First-principles data

YMg2Au (Cmcm) by DFT-r2SCAN (remark: metallic, and in good metals electrons carry most of the heat) -> Pugh's ratio B/G 2.79, longitudinal wave velocity 3.96 km/s, transverse elastic wave velocity vt 1.95 km/s, Debye sound velocity vD 2.19 km/s, Debye temperature TD 230 K, minimum lattice thermal conductivity 0.54 W/(m K)
Mg4ZnO5 (C2/m) by DFT-r2SCAN -> Pugh's ratio B/G 1.43, longitudinal wave velocity 8.77 km/s, transverse elastic wave velocity vt 5.27 km/s, Debye sound velocity vD 5.83 km/s, Debye temperature TD 823 K, minimum lattice thermal conductivity 2.4 W/(m K)
Hf3CoAl3Ge2 (P-62m) by DFT-r2SCAN (remark: metallic, and in good metals electrons carry most of the heat) -> Pugh's ratio B/G 1.79, longitudinal wave velocity 5.09 km/s, transverse elastic wave velocity vt 2.88 km/s, Debye sound velocity vD 3.20 km/s, Debye temperature TD 375 K, minimum lattice thermal conductivity 0.93 W/(m K)
Cs2B12Br12 (R-3) by r²SCAN+rVV10 -> Pugh's ratio B/G 2.52, longitudinal wave velocity 2.15 km/s, transverse elastic wave velocity vt 1.10 km/s, Debye sound velocity vD 1.23 km/s, Debye temperature TD 125 K, minimum lattice thermal conductivity 0.28 W/(m K)
Ti4CuSi4 (C2/m) by DFT-r2SCAN (remark: metallic, and in good metals electrons carry most of the heat) -> Pugh's ratio B/G 1.55, longitudinal wave velocity 7.87 km/s, transverse elastic wave velocity vt 4.63 km/s, Debye sound velocity vD 5.13 km/s, Debye temperature TD 627 K, minimum lattice thermal conductivity 1.6 W/(m K)
Sr2Bi2O5 (P21/m) by DFT-r2SCAN -> Pugh's ratio B/G 1.76, longitudinal wave velocity 3.66 km/s, transverse elastic wave velocity vt 2.08 km/s, Debye sound velocity vD 2.31 km/s, Debye temperature TD 258 K, minimum lattice thermal conductivity 0.61 W/(m K)
Zn2BrCl3 (Pmm2) by r²SCAN+rVV10 -> Pugh's ratio B/G 1.97, longitudinal wave velocity 3.14 km/s, transverse elastic wave velocity vt 1.73 km/s, Debye sound velocity vD 1.92 km/s, Debye temperature TD 197 K, minimum lattice thermal conductivity 0.43 W/(m K)
Ca5Rh2Sn (I4/mcm) by DFT-r2SCAN (remark: metallic, and in good metals electrons carry most of the heat) -> Pugh's ratio B/G 1.91, longitudinal wave velocity 4.16 km/s, transverse elastic wave velocity vt 2.31 km/s, Debye sound velocity vD 2.57 km/s, Debye temperature TD 255 K, minimum lattice thermal conductivity 0.54 W/(m K)
TlC3H2S (P-1) by DFT-r2SCAN -> Pugh's ratio B/G 2.32, longitudinal wave velocity 2.54 km/s, transverse elastic wave velocity vt 1.33 km/s, Debye sound velocity vD 1.49 km/s, Debye temperature TD 180 K, minimum lattice thermal conductivity 0.48 W/(m K)
ZrTa4 (I4/m) by DFT-r2SCAN (remark: metallic, and in good metals electrons carry most of the heat) -> Pugh's ratio B/G 3.24, longitudinal wave velocity 4.07 km/s, transverse elastic wave velocity vt 1.90 km/s, Debye sound velocity vD 2.14 km/s, Debye temperature TD 239 K, minimum lattice thermal conductivity 0.62 W/(m K)
Zr3MnIr2 (P4/mmm) by DFT-r2SCAN (remark: metallic, and in good metals electrons carry most of the heat) -> Pugh's ratio B/G 3.46, longitudinal wave velocity 4.30 km/s, transverse elastic wave velocity vt 1.97 km/s, Debye sound velocity vD 2.22 km/s, Debye temperature TD 251 K, minimum lattice thermal conductivity 0.66 W/(m K)
MgWO3(TeO3) (R3) by r²SCAN+rVV10 -> Pugh's ratio B/G 1.43, longitudinal wave velocity 3.98 km/s, transverse elastic wave velocity vt 2.39 km/s, Debye sound velocity vD 2.64 km/s, Debye temperature TD 328 K, minimum lattice thermal conductivity 0.85 W/(m K)
Ca4LaIn5 (P4/mmm) by DFT-r2SCAN (remark: metallic, and in good metals electrons carry most of the heat) -> Pugh's ratio B/G 1.85, longitudinal wave velocity 3.71 km/s, transverse elastic wave velocity vt 2.08 km/s, Debye sound velocity vD 2.32 km/s, Debye temperature TD 225 K, minimum lattice thermal conductivity 0.47 W/(m K)
Y2IrCu3Ge4 (P-4m2) by DFT-r2SCAN (remark: metallic, and in good metals electrons carry most of the heat) -> Pugh's ratio B/G 3.33, longitudinal wave velocity 4.51 km/s, transverse elastic wave velocity vt 2.09 km/s, Debye sound velocity vD 2.35 km/s, Debye temperature TD 272 K, minimum lattice thermal conductivity 0.73 W/(m K)
LaPdCuAl (R3m) by DFT-r2SCAN (remark: metallic, and in good metals electrons carry most of the heat) -> Pugh's ratio B/G 2.82, longitudinal wave velocity 4.19 km/s, transverse elastic wave velocity vt 2.06 km/s, Debye sound velocity vD 2.31 km/s, Debye temperature TD 251 K, minimum lattice thermal conductivity 0.61 W/(m K)
BaSnBi2 (Cmcm) by r²SCAN+rVV10 (remark: metallic, and in good metals electrons carry most of the heat) -> Pugh's ratio B/G 4.31, longitudinal wave velocity 2.50 km/s, transverse elastic wave velocity vt 1.05 km/s, Debye sound velocity vD 1.19 km/s, Debye temperature TD 109 K, minimum lattice thermal conductivity 0.24 W/(m K)
Sr3SnSe4 (P4/mmm) by r²SCAN+rVV10 -> Pugh's ratio B/G 1.67, longitudinal wave velocity 4.23 km/s, transverse elastic wave velocity vt 2.44 km/s, Debye sound velocity vD 2.71 km/s, Debye temperature TD 261 K, minimum lattice thermal conductivity 0.53 W/(m K)
Y2MgZrO6 (P2_1/c) by DFT-r2SCAN -> Pugh's ratio B/G 1.98, longitudinal wave velocity 7.05 km/s, transverse elastic wave velocity vt 3.87 km/s, Debye sound velocity vD 4.31 km/s, Debye temperature TD 558 K, minimum lattice thermal conductivity 1.6 W/(m K)
Ca3MoN4 (Pmn2_1) by DFT-r2SCAN -> Pugh's ratio B/G 2.89, longitudinal wave velocity 6.10 km/s, transverse elastic wave velocity vt 2.97 km/s, Debye sound velocity vD 3.34 km/s, Debye temperature TD 391 K, minimum lattice thermal conductivity 1.0 W/(m K)
Mn3Cr2Sn(PO4)6 (P1) by r²SCAN+U -> Pugh's ratio B/G 3.02, longitudinal wave velocity 7.42 km/s, transverse elastic wave velocity vt 3.56 km/s, Debye sound velocity vD 4.00 km/s, Debye temperature TD 520 K, minimum lattice thermal conductivity 1.5 W/(m K)
Co6ZnP4 (P-6m2) by DFT-r2SCAN (remark: metallic, and in good metals electrons carry most of the heat) -> Pugh's ratio B/G 2.66, longitudinal wave velocity 6.66 km/s, transverse elastic wave velocity vt 3.33 km/s, Debye sound velocity vD 3.74 km/s, Debye temperature TD 500 K, minimum lattice thermal conductivity 1.5 W/(m K)
Sr2Ti4O9F2 (C2/m) by DFT-r2SCAN -> Pugh's ratio B/G 2.15, longitudinal wave velocity 7.00 km/s, transverse elastic wave velocity vt 3.75 km/s, Debye sound velocity vD 4.18 km/s, Debye temperature TD 540 K, minimum lattice thermal conductivity 1.5 W/(m K)
V6C2N (P-31m) by DFT-r2SCAN (remark: metallic, and in good metals electrons carry most of the heat) -> Pugh's ratio B/G 1.86, longitudinal wave velocity 8.85 km/s, transverse elastic wave velocity vt 4.95 km/s, Debye sound velocity vD 5.51 km/s, Debye temperature TD 747 K, minimum lattice thermal conductivity 2.2 W/(m K)
SrAlAs (Pnma) by r²SCAN+rVV10 (remark: metallic, and in good metals electrons carry most of the heat) -> Pugh's ratio B/G 1.49, longitudinal wave velocity 4.93 km/s, transverse elastic wave velocity vt 2.93 km/s, Debye sound velocity vD 3.25 km/s, Debye temperature TD 327 K, minimum lattice thermal conductivity 0.69 W/(m K)
CeRhAs (Pnma) by DFT-r2SCAN -> Pugh's ratio B/G 3.30, longitudinal wave velocity 4.12 km/s, transverse elastic wave velocity vt 1.91 km/s, Debye sound velocity vD 2.16 km/s, Debye temperature TD 236 K, minimum lattice thermal conductivity 0.60 W/(m K)
Nb4Zn5 (I4/mmm) by DFT-r2SCAN (remark: metallic, and in good metals electrons carry most of the heat) -> Pugh's ratio B/G 4.93, longitudinal wave velocity 4.61 km/s, transverse elastic wave velocity vt 1.84 km/s, Debye sound velocity vD 2.09 km/s, Debye temperature TD 246 K, minimum lattice thermal conductivity 0.73 W/(m K)
CuNiSe2 (P-1) by DFT-r2SCAN (remark: metallic, and in good metals electrons carry most of the heat) -> Pugh's ratio B/G 2.19, longitudinal wave velocity 3.99 km/s, transverse elastic wave velocity vt 2.12 km/s, Debye sound velocity vD 2.37 km/s, Debye temperature TD 270 K, minimum lattice thermal conductivity 0.67 W/(m K)
MnRh2S4 (Fd-3m) by DFT-r2SCAN -> Pugh's ratio B/G 2.48, longitudinal wave velocity 5.56 km/s, transverse elastic wave velocity vt 2.85 km/s, Debye sound velocity vD 3.19 km/s, Debye temperature TD 363 K, minimum lattice thermal conductivity 0.91 W/(m K)
Rh2NbIn (I4/mmm) by DFT-r2SCAN (remark: metallic, and in good metals electrons carry most of the heat) -> Pugh's ratio B/G 2.90, longitudinal wave velocity 5.36 km/s, transverse elastic wave velocity vt 2.60 km/s, Debye sound velocity vD 2.93 km/s, Debye temperature TD 346 K, minimum lattice thermal conductivity 0.92 W/(m K)
TaV3Mo8 (Cmmm) by DFT-r2SCAN (remark: metallic, and in good metals electrons carry most of the heat) -> Pugh's ratio B/G 2.56, longitudinal wave velocity 6.14 km/s, transverse elastic wave velocity vt 3.11 km/s, Debye sound velocity vD 3.49 km/s, Debye temperature TD 419 K, minimum lattice thermal conductivity 1.1 W/(m K)
C11H11ClN2Sn (P-1) by r²SCAN+rVV10 -> Pugh's ratio B/G 2.40, longitudinal wave velocity 3.00 km/s, transverse elastic wave velocity vt 1.55 km/s, Debye sound velocity vD 1.74 km/s, Debye temperature TD 235 K, minimum lattice thermal conductivity 0.70 W/(m K)
SrThBr6 (Pmma) by r²SCAN+rVV10 -> Pugh's ratio B/G 2.29, longitudinal wave velocity 2.86 km/s, transverse elastic wave velocity vt 1.50 km/s, Debye sound velocity vD 1.68 km/s, Debye temperature TD 161 K, minimum lattice thermal conductivity 0.34 W/(m K)